First-principles data

VCr<sub>2</sub>Mn<sub>3</sub> (#123) | MACE-MPA-0 (machine-learned potential) | unit cell volume 70.79 Å³ | number of atoms in the cell 6
TiTa4N6 (P6322) | PBEsol | unit cell volume 234.3 Å³ | number of atoms in the cell 22
Fr<sub>2</sub>LiTl<sub>3</sub>Cl<sub>6</sub> (#38) | r2SCAN | unit cell volume 896.0 Å³ | number of atoms in the cell 24 | volume per atom 37.33 Å³
Eu<sub>2</sub>PaO<sub>4</sub>Cl (#123) | r2SCAN | unit cell volume (Z = 1) 135.4 Å³ | volume per atom 16.93 Å³
Hf<sub>2</sub>TiS<sub>4</sub>Se<sub>2</sub> (#156) | LDA | unit cell volume 183.6 Å³ | number of formula units Z 1 | volume per atom 20.40 Å³
RbCd<sub>3</sub>As<sub>3</sub> (#223) | r2SCAN+rVV10 | unit cell volume (14 atoms) 412.7 Å³
Eu<sub>2</sub>FeF<sub>6</sub> (#64) | PBE+U | unit cell volume 581.8 Å³ | number of atoms in the cell 36 | volume per atom 16.16 Å³
Hf<sub>2</sub>ZrV (#44) | PET-OMat-S (machine-learned potential) | unit cell volume 164.5 Å³ | number of formula units Z 2